When the (11-20) surface of Zr4CuC2N (space group R-3m) (6.6 Å film) is calculated with r2SCAN meta-GGA, the electronic density of states near the Fermi level (within about 0.2 eV) is 0.501 states/eV per atom.
When Sn3Ge2C (space group I-4m2) (uniaxially strained by +1% along [001]) is calculated with DFT-LDA, the electronic density of states near the Fermi level (within about 0.2 eV) is 0.162 states/eV per atom, the strain energy is 0.505 meV per atom and the uniaxial normal stress (compression negative) is 0.714 GPa.
When Zr2Ta3NbN2 (space group P4mm) (-0.8% equibiaxial strain in (001)) is calculated with DFT (PBEsol), the electronic density of states near the Fermi level (within about 0.2 eV) is 0.627 states/eV per atom, the strain energy is 2.104 meV per atom and the mean biaxial stress (tension positive) is -2.749 GPa.
When Ag3Cu2 (space group P4/mmm) is calculated with HSE06 hybrid DFT, the electronic density of states near the Fermi level (within about 0.2 eV) is 0.237 states/eV per atom.
When YSc2Pd3 (space group P4/mmm) (10 GPa) is calculated with mTASK, the electronic density of states near the Fermi level (within about 0.2 eV) is 0.510 states/eV per atom.
We ran DFT-LDA on CrNi5 (space group Cmmm) and found that its electronic density of states near the Fermi level (within about 0.2 eV) is 1.579 states/eV per atom, its electron spin polarization in an energy window around EF is 24.86 % and its largest single-site spin moment (m_max) is 1.247 μ_B.
When InB3P3As (space group P3m1) is calculated with optB88-vdW, the electronic density of states near the Fermi level (within about 0.2 eV) is 0.207 states/eV per atom.
When CrRu2 (space group C2/m) is calculated with HSE06 hybrid DFT, the electronic density of states near the Fermi level (within about 0.2 eV) is 0.685 states/eV per atom.
When Mn2Co3NiAu2N (space group Fmm2) (-2.25% biaxial strain in the (001) plane) is calculated with r2SCAN meta-GGA, the electronic density of states near the Fermi level (within about 0.2 eV) is 0.523 states/eV per atom, the electron spin polarization in an energy window around EF is -22.26 %, the largest single-site spin moment (m_max) is 3.289 μ_B, the strain energy is 9.558 meV per atom and the mean biaxial stress (tension positive) is -6.092 GPa.
When CaCuPtSi2 (space group I-4m2) ((001)-plane biaxial strain: +2.4%, cell clamped out of plane) is calculated with DFT (PBEsol), the electronic density of states near the Fermi level (within about 0.2 eV) is 0.446 states/eV per atom, the strain energy is 13.62 meV per atom and the mean biaxial stress (tension positive) is 5.243 GPa.
We ran r2SCAN meta-GGA on B2 YbIn and found that its electronic density of states near the Fermi level (within about 0.2 eV) is 1.943 states/eV per atom.
We ran r²SCAN+SOC on a (10-10) slab of Hf2Zr3N4 (space group P-3m1) (film 11.1 angstroms in thickness) and found that its electronic density of states near the Fermi level (within about 0.2 eV) is 0.512 states/eV per atom.
When SnGe3 (space group P-4m2) (+3.38% shear, axes [110] and [001]) is calculated with DFT (PBEsol), the electronic density of states near the Fermi level (within about 0.2 eV) is 0.066 states/eV per atom, the strain energy is 4.106 meV per atom and the shear stress τ is 1.506 GPa.
We ran PBEsol+SOC on inverse Heusler Fe2CoGe and found that its electronic density of states near the Fermi level (within about 0.2 eV) is 0.496 states/eV per atom, its largest single-site spin moment (m_max) is 2.628 μ_B and its highest atom-resolved orbital moment mL in absolute value is 0.051 μ_B.
We ran DFT-LDA on WIrO4 (space group Cmmm) (+1% biaxial strain in the (100) plane, other dimensions held) and found that its electronic density of states near the Fermi level (within about 0.2 eV) is 0.285 states/eV per atom, its strain energy is 5.197 meV per atom and its mean biaxial stress (tension positive) is 7.458 GPa.
When IrO2 (space group P42/mnm) (-2% uniaxial strain along [110]) is calculated with DFT-LDA, the electronic density of states near the Fermi level (within about 0.2 eV) is 0.458 states/eV per atom, the strain energy is 7.007 meV per atom and the uniaxial normal stress (compression negative) is -10.65 GPa.
When MgTiNi4 (space group F-43m) is calculated with vdW-DF-C09, the electronic density of states near the Fermi level (within about 0.2 eV) is 0.704 states/eV per atom.
We ran AM05 on PtNiCu6 (space group P4/mmm) and found that its electronic density of states near the Fermi level (within about 0.2 eV) is 0.526 states/eV per atom.
When a (10-10) slab of AuPd2InSn2 (space group P-3m1) (film 7.9 angstroms in thickness) is calculated with HSE06 hybrid DFT (remark: doubtful), the electronic density of states near the Fermi level (within about 0.2 eV) is 0.275 states/eV per atom.
When MgZrNi2 (space group Amm2) is calculated with r²SCAN+rVV10, the electronic density of states near the Fermi level (within about 0.2 eV) is 0.647 states/eV per atom and the average vF is 3.303 10⁵ m/s.
We ran DFT-LDA on a 2D form of Ge2S3Te and found that its electronic density of states near the Fermi level (within about 0.2 eV) is 0.250 states/eV per atom.
When W5Nb (space group P4/mmm) is calculated with r2SCAN meta-GGA, the electronic density of states near the Fermi level (within about 0.2 eV) is 0.393 states/eV per atom.
We ran DFT (PBEsol) on La2YSbAs (space group Pmc21) and found that its electronic density of states near the Fermi level (within about 0.2 eV) is 0.958 states/eV per atom.
When anti-rutile dititanium nitride is calculated with HISS, the electronic density of states near the Fermi level (within about 0.2 eV) is 0.338 states/eV per atom.
We ran DFT-LDA on Si5CSn4 (space group R3m) and found that its electronic density of states near the Fermi level (within about 0.2 eV) is 0.078 states/eV per atom.
When MnNbZn4 (space group F-43m) is calculated with DFT (PBEsol), the electronic density of states near the Fermi level (within about 0.2 eV) is 0.705 states/eV per atom, the electron spin polarization in an energy window around EF is 53.65 % and the largest single-site spin moment (m_max) is 2.339 μ_B.
We ran r²SCAN+SOC on Au2CuSn (space group P4/mmm) and found that its electronic density of states near the Fermi level (within about 0.2 eV) is 0.297 states/eV per atom and its average vF is 10.63 10⁵ m/s.
We ran vdW-DF on BaAgAlGa2 (space group Imm2) (on the lattice of BaAgInGa2) and found that its electronic density of states near the Fermi level (within about 0.2 eV) is 0.426 states/eV per atom.
We ran MGGAC on Mn2Zn2N (space group P4/mmm) and found that its electronic density of states near the Fermi level (within about 0.2 eV) is 0.603 states/eV per atom, its electron spin polarization in an energy window around EF is -49.69 % and its largest single-site spin moment (m_max) is 3.936 μ_B.
When HgGa4Bi4Te (space group R3m) (lattice parameters set to HgGa4Sb4Te values) is calculated with DFT (PBEsol), the electronic density of states near the Fermi level (within about 0.2 eV) is 0.063 states/eV per atom.
We ran SOGGA on HfPt2 (space group I4/mmm) and found that its electronic density of states near the Fermi level (within about 0.2 eV) is 0.596 states/eV per atom and its average vF is 4.180 10⁵ m/s.
We ran AM05 on TiNbSn2As2 (space group P4mm) (+1.5% equibiaxial strain in (001)) and found that its electronic density of states near the Fermi level (within about 0.2 eV) is 0.371 states/eV per atom.